DFT-r2SCAN run on TiCuIn2 in P4/mmm finished: volume of the conventional unit cell = 71.16 Å³, number of formula units Z = 1
PET-OMAD-S (machine-learned potential) run on TaAlO₄ in C2/m, #12 finished: unit cell volume (Z = 4) = 283.0 Å³, volume per atom = 11.79 Å³